Computed values

Sb4O4BrF3 in #6 was studied in r²SCAN+rVV10, where its volume of the unit cell equals 221.6 Å³, its number of formula units Z equals 1 and its volume per atom equals 18.47 Å³.
cubic antiperovskite SnSr3O was studied in r²SCAN50+SOC, where its volume of the unit cell (Z = 1) equals 134.1 Å³ and its volume per atom equals 26.82 Å³.
Within PBEsol, Hf2N2Te in #194 is found to have a volume of the unit cell (10 atoms) of 158.9 Å³ and a volume per atom of 15.89 Å³.
Within r2SCAN, Cu2SiSe3 in Cc is found to have a volume of the unit cell (24 atoms) of 495.4 Å³.
Within r²SCAN+U, Ni9MgGe2AsO16 in #166 is found to have a volume of the unit cell (hexagonal axes, 87 atoms) of 868.3 Å³.
Within SevenNet-0 (machine-learned potential), NbZrBa2O6 in #225 is found to have a volume of the unit cell of 594.4 Å³, a number of formula units Z of 4 and a volume per atom of 14.86 Å³.
Hg4S3Te in Pmn21 was studied in Stillinger-Weber (force field), where its volume of the unit cell equals 432.4 Å³, its number of formula units Z equals 2 and its volume per atom equals 27.02 Å³.
PbSi4C5 in #160 was studied in PET-OMat-S (machine-learned potential), where its volume of the unit cell (hexagonal axes) equals 358.1 Å³, its number of atoms in the cell equals 30 and its volume per atom equals 11.94 Å³.